{"compound": "Sr₂MgMn₂Bi₂O₂", "space_group": "No. 139", "method": "r²SCAN", "magnetic moment per atom [μ_B/atom]": 0.00}
{"compound": "Tb₂TiN₂S₂", "space_group": "No. 64", "method": "PBEsol", "remark": "4f moments left out", "magnetic moment per atom [μ_B/atom]": 0.00}
{"compound": "ZnMn2(BO3)2", "space_group": "P21212", "method": "r²SCAN+U", "magnetic moment per atom [μ_B/atom]": 0.00}
{"compound": "double perovskite La₂CuIrO₆", "space_group": "No. 14", "method": "r²SCAN", "magnetic moment per atom [μ_B/atom]": 0.20}
{"compound": "NpAs (neptunium arsenide)", "space_group": "No. 166", "method": "r²SCAN", "magnetic moment per atom [μ_B/atom]": 1.98}
{"compound": "NaSrP", "space_group": "P-62m", "method": "r²SCAN+rVV10", "magnetic moment per atom [μ_B/atom]": 0.00}
{"compound": "ZrVSb (zirconium vanadium antimonide)", "space_group": "No. 129", "method": "r²SCAN+rVV10", "magnetic moment per atom [μ_B/atom]": 0.00}
{"compound": "Cs₂CdH₄ (cesium cadmium hydride)", "space_group": "No. 139", "method": "r²SCAN+rVV10", "magnetic moment per atom [μ_B/atom]": 0.00}
{"compound": "HfGeTe3Se", "space_group": "P21/m", "method": "r²SCAN", "magnetic moment per atom [μ_B/atom]": 0.00}
{"compound": "CaSn₂F₆ (calcium tin fluoride)", "space_group": "No. 1", "method": "r²SCAN+rVV10", "magnetic moment per atom [μ_B/atom]": 0.00}
{"compound": "PbV2O6", "space_group": "P-3", "method": "r²SCAN+rVV10", "magnetic moment per atom [μ_B/atom]": 0.00}
{"compound": "S₂O₃Br₃", "space_group": "No. 1", "method": "r²SCAN+D4", "magnetic moment per atom [μ_B/atom]": 0.00}
{"compound": "Cs₂UHfTe₆ (cesium uranium hafnium telluride)", "space_group": "No. 225", "method": "r²SCAN+rVV10", "magnetic moment per atom [μ_B/atom]": 0.00}
{"compound": "NiCuSb₂ (nickel copper antimonide)", "space_group": "No. 164", "method": "r²SCAN", "magnetic moment per atom [μ_B/atom]": 0.00}
{"compound": "Co₃Cu₃Sn₂ intermetallic", "space_group": "No. 166", "method": "PW91", "magnetic moment per atom [μ_B/atom]": 0.42}
{"compound": "LiVMoCl₆ (lithium vanadium molybdenum chloride)", "space_group": "No. 149", "method": "r²SCAN+U+rVV10", "magnetic moment per atom [μ_B/atom]": 0.00}
{"compound": "LaMg2", "space_group": "Fd-3m", "method": "LDA", "magnetic moment per atom [μ_B/atom]": 0.00}
{"compound": "Li₅Mn₃P₄ (lithium manganese phosphide)", "space_group": "No. 50", "method": "r²SCAN", "magnetic moment per atom [μ_B/atom]": 0.00}
{"compound": "ThRhGe", "space_group": "P-62m", "method": "r²SCAN", "magnetic moment per atom [μ_B/atom]": 0.00}
{"compound": "Sc₄Zr₃O₁₂ (scandium zirconium oxide)", "space_group": "No. 2", "method": "r²SCAN", "magnetic moment per atom [μ_B/atom]": 0.00}
{"compound": "ordered CsMg₀.₅Hg₀.₅F₃", "space_group": "No. 225", "method": "HSEsol", "magnetic moment per atom [μ_B/atom]": 0.00}
{"compound": "ThZn2", "space_group": "P6/mmm", "method": "PBE", "magnetic moment per atom [μ_B/atom]": 0.00}
{"compound": "CoPdO4", "space_group": "P2/m", "method": "r²SCAN", "remark": "the magnetic order is undecided", "magnetic moment per atom [μ_B/atom]": 0.17}
{"compound": "Li₂VS₂ (lithium vanadium sulfide)", "space_group": "No. 164", "method": "r²SCAN", "magnetic moment per atom [μ_B/atom]": 0.00}
{"compound": "CsO₃ (cesium oxide)", "space_group": "No. 12", "method": "r²SCAN", "magnetic moment per atom [μ_B/atom]": 0.00}
{"compound": "Ir3TeIBr6", "space_group": "R3m", "method": "r²SCAN+rVV10", "magnetic moment per atom [μ_B/atom]": 0.00}
{"compound": "Li₇Pd₆Pb₅ intermetallic", "space_group": "No. 189", "method": "r²SCAN", "magnetic moment per atom [μ_B/atom]": 0.00}
{"compound": "Mg2Zn3Si4As9", "space_group": "C2", "method": "r²SCAN", "magnetic moment per atom [μ_B/atom]": 0.00}
{"compound": "MnPdF₄ (manganese palladium fluoride)", "space_group": "No. 30", "method": "r²SCAN+U", "magnetic moment per atom [μ_B/atom]": 0.00}
{"compound": "wurtzite CuCl", "space_group": "P63mc", "method": "r²SCAN", "magnetic moment per atom [μ_B/atom]": 0.00}
{"compound": "TiGeSe", "space_group": "No. 129", "method": "r²SCAN+rVV10", "magnetic moment per atom [μ_B/atom]": 0.00}
{"compound": "Cs3RhF6", "space_group": "C2/m", "method": "r²SCAN", "magnetic moment per atom [μ_B/atom]": 0.00}